Calculations on PdO2 (Pnnm) with r2SCAN yield a G of 92.9 GPa, a Young's modulus E of 243 GPa, a transverse contraction ratio of 0.31, a mass density of 7.33 g/cm^3, a modulus of hydrostatic compression of 207 GPa and an AU of 1.4. In the lab, PdO2 (rutile, P42/mnm) shows a density of 7.44 g/cm³ (powder, pycnometric).

With PBEsol, we obtain for Hg2PtCu3 (P-3m1) a wavenumber of the lowest-lying optical phonon at the Brillouin zone centre (negative if imaginary) of 60.64 cm⁻¹.

Calculations on Sb5O7I (P-62c) with HSE06 yield a theoretical band gap Eg of 3.47 eV. When Sb5O7I (2MC, P21/c) is measured, the optical gap is 3.3 eV (single crystal, 298 K, optical absorption edge).

Calculations on RuAs3O9 (P-1) with r2SCAN yield a Weiss constant θ of -12 K.